formula, space group, case, functional, remark, result, experiment
RhHfP, No. 62, -, PBEsol, without LO-TO splitting, highest zone-center phonon 382 cm⁻¹, -
NiCdHgF6, No. 163, -, r2SCAN+U, -, theoretical band gap 2.5 eV, -
Sn2AuPd5, No. 123, -, PBEsol, -, magnetic moment 0.0 μB per atom, -
Pb2BaTe3, No. 164, -, evGW0@PBEsol, -, theoretical band gap 1.8 eV, -
KSbP2O8, No. 148, -, r2SCAN, -, electronic permittivity 2.63; ionic permittivity 4.55; refractive index 1.62; birefringence 0.024; reflectance below the gap 0.056; electronic polarisability 14.1 Å³ per formula unit, -
amorphous Tb2O3 on GaN, -, -, r2SCAN with hybrid band edges, a learned potential made the glass; 4f levels left out, hole barrier 1.09 eV, -
kesterite Cu2ZnSnSe4, I-4, "-3% uniaxial strain along [100], other dimensions held", HSE06, -, theoretical smallest direct gap 0.824 eV, unstrained Cu2ZnSnSe4 (I-4): band gap = 1.0 eV (direct)
Ca2Pd4CuAs3, P-4m2, -, r2SCAN, -, states at the Fermi level per eV per atom of its element (Ca 3d) 0.31; states at the Fermi level per eV per atom of its element (Pd 4d) 0.41; states at the Fermi level per eV per atom of its element (Cu 3d) 0.13; states at the Fermi level per eV per atom of its element (As 4s) 0.040; states at the Fermi level per eV per atom of its element (As 4p) 0.58, -
HTT lanthanum cuprate, -, -, r2SCAN, -, shear modulus 68.1 GPa; Young's modulus 179 GPa; Poisson ratio 0.32; density 7.14 g/cm³; hydrostatic bulk modulus 161 GPa; universal anisotropy index 0.42, "La2CuO4 (Cmce): shear modulus = 62.92 GPa (ceramic, corrected to zero porosity), Young's modulus = 152 GPa (ceramic, corrected to zero porosity), density = 7.03 g/cm³ (single crystal, annealed in N2), bulk modulus = 113 GPa (single crystal, 297 K, from the measured stiffnesses, resonant ultrasound)"
TiCl4, P21/c, -, r2SCAN+rVV10, without LO-TO splitting, highest zone-center phonon 509 cm⁻¹, -
Zn2Pt3Mo, No. 123, -, r2SCAN, -, mean Bader basin volume (Mo) 12.9 Å³; mean Bader basin volume (Pt) 17.8 Å³; mean Bader basin volume (Zn) 10.4 Å³, -
moskvinite YNa2KSi6O15, -, missing K atom, r2SCAN with HSE06 band edges, further charges may be stable, transition level above valence band (0/-1) 1.82 eV; transition level below conduction band (0/-1) 4.88 eV, -
zinc-blende aluminum arsenide, -, interstitial H atom adjacent to O replacing As, HSE06, -, net spin moment (charge +2) 0 μB; net spin moment (charge 0) 0 μB, -
(1 0 1)-oriented C6H12N2NiO6 surface, No. 4, "terminated by H (out of CH), with OH3 (out of CONH3), H, a half-occupied layer of H, H, CN (out of CONH3), CN, CH, 2 H, C (out of CH) and Ni beneath, from the bulk band edges", HSE06, -, surface ionization energy 5.4 eV, -
tetragonal BaTe2(112)/rhombohedral B(11-20) heterojunction, -, -, r2SCAN+rVV10 with HSE06 band edges, -, valence offset (film less substrate) -0.56 eV; conduction offset (film less substrate) -1.54 eV, -
tetragonal AlInAs2(100) [zincblende (110)]/tetragonal CdSnAs2(110) heterojunction, -, -, r2SCAN+rVV10, not checked against measurements, valence offset (film less substrate) -0.22 eV; conduction offset (film less substrate) 0.91 eV, -